We ran r²SCAN on monoclinic IrO(PO4) [C2/c] and found that its V_zz at the P nucleus is 0.67 ×10²¹ V/m².

When tetragonal Cs3Mg2Cl7 [I4/mmm] is calculated with r²SCAN+rVV10, the V_zz at the Mg nucleus is -0.41 ×10²¹ V/m², the asymmetry parameter η of the Mg EFG tensor is 0.00, the Mg quadrupolar coupling constant C_Q (absolute value) is 1.96 MHz and the highest nuclear quadrupole resonance frequency of magnesium is 0.589 MHz.

We ran r²SCAN on rhombohedral RuIrPd2 [R3m] and found that its V_zz at the Ru nucleus is 2.01 ×10²¹ V/m², its asymmetry parameter η of the Ru EFG tensor is 0.00, its Ru quadrupolar coupling constant C_Q (absolute value) is 22.3 MHz and its highest nuclear quadrupole resonance frequency of ruthenium is 6.70 MHz.

When Pd(AsF6)2 [P-1] is calculated with r²SCAN+rVV10, the V_zz at the As nucleus is -6.28 ×10²¹ V/m², the asymmetry parameter η of the As EFG tensor is 0.85, the As quadrupolar coupling constant C_Q (absolute value) is 47.2 MHz and the highest nuclear quadrupole resonance frequency of arsenic is 26.3 MHz.

We ran r²SCAN on Y2Zn [Pnma] and found that its V_zz at the Zn nucleus is -2.44 ×10²¹ V/m², its asymmetry parameter η of the Zn EFG tensor is 0.90, its Zn quadrupolar coupling constant C_Q (absolute value) is 7.21 MHz and its highest nuclear quadrupole resonance frequency of zinc is 1.94 MHz.

When MgNi6P4 [P-6m2] is calculated with r²SCAN, the V_zz at the Mg nucleus is -0.51 ×10²¹ V/m², the asymmetry parameter η of the Mg EFG tensor is 0.00, the Mg quadrupolar coupling constant C_Q (absolute value) is 2.46 MHz and the highest nuclear quadrupole resonance frequency of magnesium is 0.737 MHz.

When orthorhombic Sr4SnSbO [Cmcm] is calculated with r²SCAN+rVV10, the V_zz at the O nucleus is 3.69 ×10²¹ V/m², the asymmetry parameter η of the O EFG tensor is 0.02, the O quadrupolar coupling constant C_Q (absolute value) is 2.29 MHz and the highest nuclear quadrupole resonance frequency of oxygen is 0.686 MHz.

We ran r²SCAN on tetragonal IrGaAl4 [I4_1/amd] and found that its V_zz at the Ga nucleus is 1.03 ×10²¹ V/m², its asymmetry parameter η of the Ga EFG tensor is 0.00, its Ga quadrupolar coupling constant C_Q (absolute value) is 4.25 MHz, its highest nuclear quadrupole resonance frequency of gallium is 2.12 MHz, its V_zz at the Al nucleus is -2.48 ×10²¹ V/m² and its asymmetry parameter η of the Al EFG tensor is 0.81.